Calculations on La$_2$CoGa$_{10}$ (I4/mmm, #139) with DFT (r2SCAN) yield a reflectance (450 nm) of 54 %, a reflectance (550 nm) of 62 %, a reflectance (633 nm) of 65 % and a reflectance (650 nm) of 65 %.
Calculations on Mn3Co (Immm) with DFT (r2SCAN) yield a reflectance (450 nm) of 54 %, a reflectance (550 nm) of 55 %, a reflectance (633 nm) of 52 % and a reflectance (650 nm) of 51 %.
Calculations on LiC$_6$ (P6/mmm, #191) with DFT (r2SCAN) yield a reflectance (450 nm) of 24 %, a reflectance (550 nm) of 62 %, a reflectance (633 nm) of 63 % and a reflectance (650 nm) of 63 %.
With DFT (r2SCAN), we obtain for La3Fe (P-1) a reflectance (450 nm) of 56 %, a reflectance (550 nm) of 56 %, a reflectance (633 nm) of 56 % and a reflectance (650 nm) of 56 %.
Calculations on LiPaPt$_6$ (P4/mmm, #123) with DFT (r2SCAN) yield a reflectance (450 nm) of 55 %, a reflectance (550 nm) of 57 %, a reflectance (633 nm) of 51 % and a reflectance (650 nm) of 52 %.
Calculations on ScRhPtGa (I-4m2, #119) with DFT (r2SCAN) yield a reflectance (450 nm) of 48 %, a reflectance (550 nm) of 53 %, a reflectance (633 nm) of 55 % and a reflectance (650 nm) of 56 %.
Calculations on SrSn$_3$ (R-3m, #166) with DFT (r2SCAN) yield a reflectance (450 nm) of 69 %, a reflectance (550 nm) of 68 %, a reflectance (633 nm) of 69 % and a reflectance (650 nm) of 70 %.
Calculations on Zr$_2$Pt$_2$Cu$_2$InAl (P-4m2, #115) with DFT (r2SCAN) yield a reflectance (450 nm) of 45 %, a reflectance (550 nm) of 43 %, a reflectance (633 nm) of 48 % and a reflectance (650 nm) of 50 %.
Calculations on niobium indium carbide MAX phase with DFT (r2SCAN) yield a reflectance (450 nm) of 53 %, a reflectance (550 nm) of 47 %, a reflectance (633 nm) of 46 % and a reflectance (650 nm) of 46 %.
Calculations on Cu3Te2 (P4mm) with DFT (r2SCAN) yield a reflectance (450 nm) of 40 %, a reflectance (550 nm) of 36 %, a reflectance (633 nm) of 22 % and a reflectance (650 nm) of 19 %.
With DFT (r2SCAN), we obtain for BaAuAl$_2$Ge (I4mm, #107) a reflectance (450 nm) of 56 %, a reflectance (550 nm) of 54 %, a reflectance (633 nm) of 49 % and a reflectance (650 nm) of 47 %.
Calculations on HfZrFeRu (F-43m, #216) with DFT (r2SCAN) yield a reflectance (450 nm) of 52 %, a reflectance (550 nm) of 52 %, a reflectance (633 nm) of 49 % and a reflectance (650 nm) of 48 %.
With DFT (r2SCAN), we obtain for Ti$_2$Ir$_6$B (P4/mmm, #123) a reflectance (450 nm) of 65 %, a reflectance (550 nm) of 62 %, a reflectance (633 nm) of 58 % and a reflectance (650 nm) of 57 %.
With DFT (r2SCAN), we obtain for Re$_3$N (P-6m2, #187) a reflectance (450 nm) of 49 %, a reflectance (550 nm) of 53 %, a reflectance (633 nm) of 49 % and a reflectance (650 nm) of 50 %.
With DFT (r2SCAN), we obtain for Y$_3$Ni$_2$Ru (P4/mmm, #123) a reflectance (450 nm) of 43 %, a reflectance (550 nm) of 45 %, a reflectance (633 nm) of 54 % and a reflectance (650 nm) of 55 %.
Calculations on ScNiPd (C2/m, #12) with DFT (r2SCAN) yield a reflectance (450 nm) of 53 %, a reflectance (550 nm) of 54 %, a reflectance (633 nm) of 56 % and a reflectance (650 nm) of 57 %.
Calculations on Ba$_3$Pt$_2$Zn$_4$ (C2/m, #12) with DFT (r2SCAN) yield a reflectance (450 nm) of 43 %, a reflectance (550 nm) of 51 %, a reflectance (633 nm) of 57 % and a reflectance (650 nm) of 57 %.
With DFT (r2SCAN), we obtain for G-phase Ti$_6$Ni$_7$Al$_{16}$ a reflectance (450 nm) of 47 %, a reflectance (550 nm) of 55 %, a reflectance (633 nm) of 56 % and a reflectance (650 nm) of 55 %.
Calculations on SrMg$_2$Pd$_2$ (I4/mmm, #139) with DFT (r2SCAN) yield a reflectance (450 nm) of 54 %, a reflectance (550 nm) of 64 %, a reflectance (633 nm) of 70 % and a reflectance (650 nm) of 71 %.
With DFT (r2SCAN), we obtain for CuHfZrS4 (Imma) a reflectance (450 nm) of 30 %, a reflectance (550 nm) of 37 %, a reflectance (633 nm) of 37 % and a reflectance (650 nm) of 36 %.
With DFT (r2SCAN), we obtain for ScIrCuIn (F-43m, #216) a reflectance (450 nm) of 47 %, a reflectance (550 nm) of 42 %, a reflectance (633 nm) of 46 % and a reflectance (650 nm) of 47 %.
Calculations on La$_5$BiS$_4$ (I4/mmm, #139) with r2SCAN+rVV10 yield a reflectance (450 nm) of 22 %, a reflectance (550 nm) of 22 %, a reflectance (633 nm) of 20 % and a reflectance (650 nm) of 22 %.
With DFT (r2SCAN), we obtain for Y$_2$RhSi$_3$ (Fmmm, #69) a reflectance (450 nm) of 44 %, a reflectance (550 nm) of 44 %, a reflectance (633 nm) of 49 % and a reflectance (650 nm) of 49 %.
With DFT (r2SCAN), we obtain for Zr$_3$GeB (Cmcm, #63) a reflectance (450 nm) of 42 %, a reflectance (550 nm) of 43 %, a reflectance (633 nm) of 50 % and a reflectance (650 nm) of 50 %.